Simulation summary

With hybrid DFT (HSE06), we obtain for H in an interstitial position in K₂LiInAs₂ in Cmce a transition level ε(-/+) measured from the VBM of 1.16 eV and a transition level ε(-/+) measured down from the CBM of 0.26 eV. Calculations on substitutional F on the Se site in Ra₂SrSe₃ in P-3m1 (2d position, fractional coordinates 1/3, 2/3, 0.85) with hybrid DFT (HSE06) yield a transition level ε(0/+) measured from the VBM of 2.92 eV and a transition level ε(0/+) measured down from the CBM of 0.04 eV. With hybrid DFT (HSE06), we obtain for a vacant Zr site in perovskite calcium zirconium sulfide a transition level ε(2+/4+) measured from the VBM of 0.54 eV, a transition level ε(2+/4+) measured down from the CBM of 1.49 eV, a transition level ε(0/2+) measured from the VBM of 0.63 eV, a transition level ε(0/2+) measured down from the CBM of 1.40 eV, a transition level ε(4-/0) measured from the VBM of 1.22 eV and a transition level ε(4-/0) measured down from the CBM of 0.81 eV. With DD-RSH-CAM, we obtain for substitutional N on the S site in SrAg₂SiS₄ in I222 a transition level ε(-/0) measured from the VBM of 0.04 eV and a transition level ε(-/0) measured down from the CBM of 2.22 eV. Calculations on interstitial Mg in hexagonal rubidium magnesium fluoride in P6₃/mmc with hybrid DFT (HSE06) (remark: further charges may be stable) yield a transition level ε(+/2+) measured from the VBM of 6.84 eV, a transition level ε(+/2+) measured down from the CBM of 2.46 eV, a transition level ε(0/+) measured from the VBM of 7.98 eV and a transition level ε(0/+) measured down from the CBM of 1.32 eV. Calculations on antisite Zn on the Si sublattice in chalcopyrite zinc silicon phosphide with r2SCAN with HSE06 band edges yield a transition level ε(-/0) measured from the VBM of 0.20 eV, a transition level ε(-/0) measured down from the CBM of 1.79 eV, a transition level ε(2-/-) measured from the VBM of 0.62 eV and a transition level ε(2-/-) measured down from the CBM of 1.37 eV. With hybrid DFT (HSE06), we obtain for the Te-vacancy pair (Te_P–Va_Ga) in zinc-blende gallium phosphide a transition level ε(0/+) measured from the VBM of 0.23 eV, a transition level ε(0/+) measured down from the CBM of 2.00 eV, a transition level ε(-/0) measured from the VBM of 0.49 eV, a transition level ε(-/0) measured down from the CBM of 1.74 eV, a transition level ε(2-/-) measured from the VBM of 0.82 eV and a transition level ε(2-/-) measured down from the CBM of 1.42 eV. With hybrid DFT (HSE06), we obtain for the Si-H pair (Si_Ge–Hᵢ) in α-quartz germanium dioxide in P3₁21 (remark: the host may rearrange around Si_Ge–H_i(-1)) a transition level ε(-/+) measured from the VBM of 4.77 eV and a transition level ε(-/+) measured down from the CBM of 0.70 eV. With r2SCAN+rVV10 with HSE06 band edges, we obtain for I on Te's site in BaTe2 in I4/mcm a transition level ε(0/+) measured from the VBM of 0.15 eV, a transition level ε(0/+) measured down from the CBM of 0.97 eV, a transition level ε(-/0) measured from the VBM of 0.57 eV and a transition level ε(-/0) measured down from the CBM of 0.55 eV. With hybrid DFT (HSE06), we obtain for the vacancy-vacancy pair (Va_O–Va_O) in IGZO (InGaZnO₄) in P2/m (atomically ordered alloy) a transition level ε(0/2+) measured from the VBM of 2.89 eV and a transition level ε(0/2+) measured down from the CBM of 0.10 eV. With PBE0, we obtain for the vacancy-H pair (Va_Zn–Hᵢ) in B4 zinc oxide a transition level ε(0/+) measured from the VBM of 0.60 eV and a transition level ε(-/0) measured from the VBM of 1.02 eV. With hybrid DFT (HSE06), we obtain for substitutional Pm on the Ca site in calcium orthostannate (Ca₂SnO₄) in Imma (4e (0, 0.25, 0.61)) (remark: 4f levels left out) a transition level ε(0/+) measured from the VBM of 3.68 eV and a transition level ε(0/+) measured down from the CBM of 0.06 eV. Calculations on substitutional Zr on the La site in La₂Zn₂O₅ in Pnma with r2SCAN with HSE06 band edges yield a transition level ε(-/+) measured from the VBM of 2.78 eV and a transition level ε(-/+) measured down from the CBM of 0.62 eV. Calculations on H in an interstitial position in wurtsalt ZnZrN₂ with hybrid DFT (HSE06) yield a transition level ε(-/+) measured from the VBM of 2.37 eV and a transition level ε(-/+) measured down from the CBM of 0.84 eV. With hybrid DFT (HSE06), we obtain for substitutional P on the Si site in orthorhombic magnesium metasilicate perovskite a transition level ε(-/+) measured from the VBM of 5.58 eV and a transition level ε(-/+) measured down from the CBM of 2.35 eV. With hybrid DFT (HSE06), we obtain for substitutional Pt on the Si site in amorphous La–Si–O (18.2 at.% La, 18.2 at.% Si and 63.6 at.% O) (site-averaged) (remark: this method failed its lab check; a learned potential made the glass) a transition level ε(3-/2-) measured from the VBM of 4.20 eV, a transition level ε(3-/2-) measured down from the CBM of 1.63 eV, a transition level ε(4-/3-) measured from the VBM of 3.58 eV, a transition level ε(4-/3-) measured down from the CBM of 2.26 eV, a transition level ε(2-/0) measured from the VBM of 2.24 eV and a transition level ε(2-/0) measured down from the CBM of 3.59 eV. Calculations on S vacancy in SrSbS2F in P-1 (site 2i at 0.22 0.96 0.19) with r2SCAN+rVV10 with HSE06 band edges (remark: further charges may be stable) yield a transition level ε(+/2+) measured from the VBM of 1.32 eV, a transition level ε(+/2+) measured down from the CBM of 0.74 eV, a transition level ε(0/+) measured from the VBM of 1.40 eV and a transition level ε(0/+) measured down from the CBM of 0.66 eV. With r2SCAN with HSE06 band edges, we obtain for substitutional Ho on the Zr site in Hf₃ZrO₈ in I-42m (remark: 4f levels left out) a transition level ε(-/+) measured from the VBM of 1.11 eV and a transition level ε(-/+) measured down from the CBM of 5.04 eV. Calculations on substitutional Mg on the Y site in yttrium fluoride (YF₃) in P6₃/m with hybrid DFT (HSE06) yield a transition level ε(-/0) measured from the VBM of 1.61 eV and a transition level ε(-/0) measured down from the CBM of 8.82 eV. Calculations on interstitial F in CaSnF₆ in Fm-3m with r2SCAN with HSE06 band edges yield a transition level ε(0/+) measured from the VBM of 0.94 eV, a transition level ε(0/+) measured down from the CBM of 7.15 eV, a transition level ε(-/0) measured from the VBM of 2.96 eV and a transition level ε(-/0) measured down from the CBM of 5.13 eV. With hybrid DFT (HSE06), we obtain for interstitial Sn in In₄Sn₃O₁₂ in P1 (remark: further charges may be stable) a transition level ε(3+/4+) measured from the VBM of 2.60 eV, a transition level ε(3+/4+) measured down from the CBM of 0.14 eV, a transition level ε(2+/3+) measured from the VBM of 2.67 eV, a transition level ε(2+/3+) measured down from the CBM of 0.08 eV, a transition level ε(+/2+) measured from the VBM of 2.71 eV and a transition level ε(+/2+) measured down from the CBM of 0.04 eV. Calculations on antisite S on the Ga sublattice in zinc thiogallate (ZnGa₂S₄) in P-42m with r2SCAN with HSE06 band edges yield a transition level ε(2+/3+) measured from the VBM of 0.29 eV, a transition level ε(2+/3+) measured down from the CBM of 2.88 eV, a transition level ε(+/2+) measured from the VBM of 0.58 eV, a transition level ε(+/2+) measured down from the CBM of 2.59 eV, a transition level ε(0/+) measured from the VBM of 0.93 eV and a transition level ε(0/+) measured down from the CBM of 2.24 eV. With hybrid DFT (HSE06), we obtain for interstitial Li in amorphous Al2O3 (mean over sites) (remark: this method failed its lab check; a learned potential made the glass; the carrier often lies away from the defect) a transition level ε(0/+) measured from the VBM of 5.32 eV and a transition level ε(0/+) measured down from the CBM of 0.14 eV. With DD-RSH-CAM, we obtain for substitutional Mg on the Y site in YPSe₃S in P-1 a transition level ε(-/0) measured from the VBM of 0.92 eV and a transition level ε(-/0) measured down from the CBM of 1.68 eV. Calculations on Al on Ge's site in Ag2BeGeS4 in I-4 with r2SCAN with HSE06 band edges yield a transition level ε(-/0) measured from the VBM of 0.19 eV and a transition level ε(-/0) measured down from the CBM of 2.47 eV. Calculations on N on Se's site in 2H-MoSeS in P63mc with r2SCAN+rVV10 with HSE06 band edges yield a transition level ε(-/0) measured from the VBM of 0.26 eV and a transition level ε(-/0) measured down from the CBM of 1.11 eV. With DFT (r2SCAN), we obtain for the Si-Y pair (Si_Al–Y_Al) in wurtzite aluminum nitride a transition level ε(0/+) measured from the VBM of 4.60 eV and a transition level ε(-/0) measured from the VBM of 4.86 eV. With r2SCAN with HSE06 band edges, we obtain for antisite Cl on the O sublattice in Ca₂VO₄Cl in Pbcm (8e (0.46, 0.23, 0.62)) (remark: further charges may be stable) a transition level ε(0/+) measured from the VBM of 3.04 eV and a transition level ε(0/+) measured down from the CBM of 1.89 eV. Calculations on the vacancy-vacancy pair (Va_Ca–Va_Ca) in calcium fluoride (CaF₂) in Fm-3m with DFT (r2SCAN) (remark: the host may rearrange around v_Ca–v_Ca(-2); v_Ca–v_Ca(-3) may not be converged) yield a transition level ε(3-/2-) measured from the VBM of 2.24 eV. With r2SCAN with HSE06 band edges, we obtain for a vacant O site in Cd₂BeO₃ in Cmc2₁ (at (0, 0.41, 0.16), Wyckoff 4a) (remark: further charges may be stable) a transition level ε(+/2+) measured from the VBM of 1.79 eV, a transition level ε(+/2+) measured down from the CBM of 0.36 eV, a transition level ε(0/+) measured from the VBM of 1.93 eV and a transition level ε(0/+) measured down from the CBM of 0.22 eV. With hybrid DFT (HSE06), we obtain for substitutional Co on the Si site in 8H-silicon carbide (2b position, fractional coordinates 1/3, 2/3, 0.12) (remark: further charges may be stable) a transition level ε(0/+) measured from the VBM of 0.96 eV, a transition level ε(0/+) measured down from the CBM of 1.69 eV, a transition level ε(-/0) measured from the VBM of 1.37 eV, a transition level ε(-/0) measured down from the CBM of 1.28 eV, a transition level ε(2-/-) measured from the VBM of 1.93 eV and a transition level ε(2-/-) measured down from the CBM of 0.72 eV. With r2SCAN+rVV10 with HSE06 band edges, we obtain for H in an interstitial position in W₃Te₂Se₄ in P-6m2 a transition level ε(0/+) measured from the VBM of 1.04 eV and a transition level ε(0/+) measured down from the CBM of 0.05 eV.